HSE06 predicts that a tungsten substitutional on hafnium complexed with an aluminum substitutional on hafnium in HfZrO4 [Pc, no. 7] (ordered arrangement of the alloy atoms) (remark: some electrons of Al_Hf–W_Hf(-5) may be the host's own; Al_Hf–W_Hf(-5) may not be converged; shallow levels aren't counted) has a most negative thermodynamically stable charge state of -5 e. r2SCAN+rVV10 gives I41md NbP(103) on Pnma Sb2S3(101) (remark: this method failed a lab check: work of separation) a work of separation of 0.721 J m-2. HSE06 gives a copper substitutional on beryllium in wurtzite BeO an emission FWHM at 300 K for electron capture in charge state 0 of 0.81 eV. HSE06 predicts that Na2UPuSe4 [P2/m, no. 10] has a calculated minimum vertical gap between the valence and conduction bands of 0.54 eV.